First-principles data

Crystal  Symmetry  Theory  √⟨u_c²⟩ of K at 298 K [angstrom]  u_rms of K perpendicular to c at 298 K [angstrom]  √⟨u_c²⟩ of Sb at 298 K [angstrom]  u_rms of Sb perpendicular to c at 298 K [angstrom]  √⟨u_c²⟩ of Se at 298 K [angstrom]  u_rms of Se perpendicular to c at 298 K [angstrom]
rhombohedral K₃SbSeS₃  #161  r²SCAN+rVV10  0.215  0.180  0.135  0.129  0.137  0.171